When AlBIn₂N₄ (No. 8) is calculated with r2SCAN, the unit cell volume (Z = 2) is 184.2 Å³.
We ran r2SCAN on Hf₄N₅Nb (No. 160) and found that its unit cell volume (hexagonal axes) is 342.6 Å³, its number of formula units Z is 3 and its volume per atom is 11.42 Å³.
When tetragonal YNbO4 (I41/a) is calculated with r2SCAN, the unit cell volume is 296.8 Å³, the number of formula units Z is 4 and the volume per atom is 12.36 Å³.
We ran PBEsol on Ti8Nb2CrSb5 (I422) and found that its unit cell volume is 566.4 Å³ and its number of formula units Z is 2.